DFT results

Q: What does r²SCAN+rVV10 give for a neutral vacancy on the P sublattice in monoclinic O8P2W [C2/m] (site 4i at 0.34 0 0.95, P-rich)?
A: The defect formation energy without geometry optimisation is 15.60 eV and the net magnetic moment change Δμ is 1 Bohr magnetons.

Q: What does r²SCAN+rVV10 give for the (100) surface of PbSn2GeTe4 [Cm]?
A: The specific surface energy is 0.34 J m⁻².